tetragonal SrMgInSn2 (I-4m2) by r²SCAN => bulk modulus 42 GPa
ZnSb4(NH3)6S7 (P-1) by r²SCAN+rVV10 => bulk modulus 20 GPa
tetragonal Hf4AgCu (P4/mmm) by GGA-PBEsol => bulk modulus 128 GPa
tetragonal Ba2ZnIn4Ge3 (P-4m2) by r²SCAN => bulk modulus 46 GPa
hexagonal KAlSi (P63/mmc) by PET-OMAD-S (machine-learned potential) => bulk modulus 35 GPa
triclinic BaAg2SnTe3S (P1) by r²SCAN+rVV10 => bulk modulus 31 GPa
Ba2HFI2 (P-4m2), 1 + 1 superlattice by PET-MAD-S 1.6 (machine-learned potential) => bulk modulus 28 GPa
monoclinic Ca2Ru2Ga3 (C2/m) by r²SCAN => bulk modulus 77 GPa
rhombohedral TbH2Br (R-3m) by r²SCAN+rVV10 => bulk modulus 40 GPa
tetragonal LaRhPdSn2 (P4/nmm) by r²SCAN => bulk modulus 109 GPa
orthorhombic SiSe (Cmc21) by r²SCAN+rVV10 => bulk modulus 30 GPa
tetragonal NiPd5In2 (P4/mmm) by r²SCAN => bulk modulus 157 GPa